r2SCAN run on Fr2PdC2 (space group P-3m1, no. 164) finished: effective mass of electrons in the (001) plane = 0.85 m0, conduction-band effective mass along c = 0.26 m0
r2SCAN run on PrNdO2S (space group P3m1, no. 156) finished: effective mass of electrons in the (001) plane = 0.61 m0, conduction-band effective mass along c = 0.84 m0
r2SCAN run on NaTlS2O7 (space group P-1, no. 2) finished: electron effective mass along a direction 19° from [1−10] = 0.70 m0, electron effective mass along a direction 19° from [101] = 0.82 m0, electron effective mass along a direction 15° from [110] = 0.99 m0
r2SCAN+U run on Cr2TiO5 (space group Cmcm, no. 63) finished: electron effective mass along the a axis = 1.2 m0, conduction-band effective mass along c = 2.8 m0, effective electron mass in the b direction = 15 m0